r2SCAN meta-GGA gives Mn1 S4 Y2 [Cmc21, orthorhombic] a shear modulus of 35.5 GPa, a Young's modulus of 92.0 GPa, a Poisson ratio of 0.30, a density of 3.97 g/cm³, a hydrostatic bulk modulus of 75.4 GPa and a universal anisotropy index of 0.39. In the lab, it shows a density of 3.94 g/cm³ (MnY2S4 type).
r2SCAN+rVV10 gives Se2 Sr1 [Pnma, orthorhombic] a shear modulus of 33.3 GPa, a Young's modulus of 82.3 GPa, a Poisson ratio of 0.24, a density of 5.23 g/cm³, a hydrostatic bulk modulus of 52.1 GPa and a universal anisotropy index of 0.21.
r2SCAN meta-GGA gives Mg2Rh5BeB2 [P4/mbm] a shear modulus of 97 GPa and a Young's modulus of 250 GPa.
r2SCAN meta-GGA predicts that P2 Si1 Sr1 [I-42d, tetragonal] has a shear modulus of 29.4 GPa, a Young's modulus of 76.0 GPa, a Poisson ratio of 0.29, a density of 3.21 g/cm³, a hydrostatic bulk modulus of 53.2 GPa and a universal anisotropy index of 0.81.
r2SCAN meta-GGA gives Ca1 Sn1 Zn1 [P63/mmc, hexagonal] a shear modulus of 36.3 GPa, a Young's modulus of 86.5 GPa, a Poisson ratio of 0.19, a density of 4.95 g/cm³, a hydrostatic bulk modulus of 41.0 GPa and a universal anisotropy index of 0.85.
r2SCAN+rVV10 gives La2 Se4 Zn1 [Fd-3m, cubic] a shear modulus of 19.8 GPa, a Young's modulus of 53.1 GPa, a Poisson ratio of 0.34, a density of 5.22 g/cm³, a hydrostatic bulk modulus of 55.4 GPa and a universal anisotropy index of 0.02. Experiment gives La2 Se4 Zn1 (phase not stated) a density of 5.68 g/cm³ (calculated from X-ray cell).
r2SCAN meta-GGA predicts that ScNi2Al5 [I4/mmm] has a shear modulus of 82.1 GPa, a Young's modulus of 199 GPa, a Poisson ratio of 0.21, a density of 4.25 g/cm³, a hydrostatic bulk modulus of 116 GPa and a universal anisotropy index of 0.14.
r2SCAN meta-GGA predicts that Ti6PtZn [Pm-3] has a shear modulus of 58.4 GPa, a Young's modulus of 154 GPa, a Poisson ratio of 0.31, a density of 7.11 g/cm³, a hydrostatic bulk modulus of 138 GPa and a universal anisotropy index of 0.19.